Computed values

compound, space group, system, method, result
TiSn4S5Se5, -, "neutral Se vacancy (site 1 of 5) in a sheet, 30-atom cell", r2SCAN meta-GGA, ionisation energy 5.75 eV
Nb2S3, C2/m, -, r2SCAN meta-GGA, stiffness coefficient c44 71.1 GPa; stiffness coefficient c55 68.7 GPa; stiffness coefficient c66 67.6 GPa; stiffness coefficient c25 -23.2 GPa; stiffness coefficient c35 -27.5 GPa
Mg3Rh4Ge, I4/mmm, -, r2SCAN meta-GGA, Rh 4d projected DOS at the Fermi level (states/eV per Rh atom) 0.39; Ge 4s projected DOS at the Fermi level (states/eV per Ge atom) 0.044; Ge 4p projected DOS at the Fermi level (states/eV per Ge atom) 0.22
Tl3AsS4, Pnma, -, r²SCAN+rVV10, first moment of the normalized thallium partial phonon density of states 44 cm⁻¹; first moment of the normalized arsenic partial phonon density of states 219 cm⁻¹; first moment of the normalized sulfur partial phonon density of states 204 cm⁻¹